compound; space group; system; theory; third-order force as a percentage of the second-order force for classical thermal displacements; percent 4-phonon contribution to τ⁻¹ of heat-carrying phonons; Wigner coherence term as a percentage of total κL
Nb₃Sb₂Te₅; I-43m; at 600 K; r2SCAN; 17; 3; 5
Ga₂Te₅ (digallium pentatelluride); C2/m; at 600 K; r²SCAN+rVV10; 27; 16; 7
CuSn2As3; Cc; at 600 K; r²SCAN+rVV10; 27; 21; 4
Sr3US6; R-3c; at 300 K; r²SCAN+rVV10; 17; 7; 14
Ba₄BiAsO; I4mm; at 300 K; r²SCAN+rVV10; 19; 18; 16
Li₈SnO₆ (octalithium stannate); R-3; at 300 K; r2SCAN; 18; 10; 16
double perovskite Ca₂FeTaO₆; -; at 300 K; r²SCAN+U; 15; 7; 12
NaNbO₃ (sodium niobate); Pna2₁; at 300 K; r2SCAN; 15; 13; 34